Computed values

Calculations on tetragonal Zr4GaSi (I422) with r2SCAN yield a lowest q = 0 optical phonon frequency ν_opt (minus sign if imaginary) of 117.8 1/cm. Calculations on CaAl2ZrO6 (R3) with MACE-MPA-0+D3(BJ) (machine-learned potential) yield a lowest q = 0 optical phonon frequency ν_opt (minus sign if imaginary) of 171.1 1/cm. Calculations on rhombohedral ordered In0.5Ga0.5Sb (R3m) with PET-MAD-S 1.6 (machine-learned potential) yield a lowest q = 0 optical phonon frequency ν_opt (minus sign if imaginary) of 32.23 1/cm. With MACE-MPA-0 (machine-learned potential), we obtain for tetragonal VPd2Pt (P4/mmm) a lowest q = 0 optical phonon frequency ν_opt (minus sign if imaginary) of 114.3 1/cm.